crystal, space group, system, functional, remark, result, measured
zinc-blende InSb, F-43m, Te on Sb's site, HSE06 hybrid DFT, further charges may be stable, transition level ε(0/+) measured from the VBM 0.36 eV; transition level ε(0/+) measured down from the CBM 0.00 eV, "InSb (F-43m): defect level below the conduction band = 0.6 meV (for Te, donor, Sb site), defect level below the conduction band = 0.6 meV (for Te, donor)"
ZnAs2, "P43212, no. 96", "S_As, 8b (0.0, 0.98, 0.87)", r2SCAN with HSE06 band edges, -, transition level ε(0/+) measured from the VBM 1.08 eV; transition level ε(0/+) measured down from the CBM 0.65 eV; transition level ε(-/0) measured from the VBM 1.36 eV; transition level ε(-/0) measured down from the CBM 0.37 eV, -
HfZrO4, Pc, "La on Hf's site next to Y on Zr's site, an ordered alloy", PBE0, the host may rearrange around La_Hf–Y_Zr(+2); the host may rearrange around La_Hf–Y_Zr(+1), transition level ε(+/2+) measured from the VBM 0.81 eV, -
PbUO2(SeO3)2, "Pmc21, no. 26", H_i, DD-RSH-CAM, -, transition level ε(0/+) measured from the VBM 1.94 eV; transition level ε(0/+) measured down from the CBM 3.44 eV, -